Computed values

r2SCAN run on TcTiH [No. 123], element: Ti finished: mean screening shift of the Ti 2p3/2 core level = 0.16 eV